DFT results

Task: estimate the LDA result for monoclinic In5GaSe6 in #8.
Answer: cell volume V (24 atoms) 650.1 Å³

Task: estimate the MACE-MPA-0 (machine-learned potential) result for orthorhombic NbGe2 in #70.
Answer: cell volume (Z = 8) 393.6 Å³ and volume per atom 16.40 Å³

Q: What does MACE-MPA-0 (machine-learned potential) give for Na2HgGeO4 in Pmm2?
A: The volume of the conventional unit cell is 100.1 Å³ and the number of formula units Z is 1.

Task: estimate the r2SCAN result for orthorhombic CsHf2B6 in #57.
Answer: cell volume (Z = 4) 608.0 Å³ and volume per atom 16.89 Å³

Task: estimate the PBE result for Sb in Im-3m.
Answer: cell volume V 54.47 Å³ and number of atoms in the cell 2

Q: What does MACE-MPA-0 (machine-learned potential) give for Ge4Te3S in R3m?
A: The cell volume (hexagonal axes) is 640.1 Å³ and the number of formula units Z is 3.

Task: estimate the r2SCAN+rVV10 result for orthorhombic FeScSe3 in #36.
Answer: cell volume 485.6 Å³, number of formula units Z 4 and volume per atom 24.28 Å³

Q: What does PET-OMat-S (machine-learned potential) give for LiScZrCoCu2Al3 in Pm?
A: The volume of the unit cell (Z = 1) is 143.4 Å³.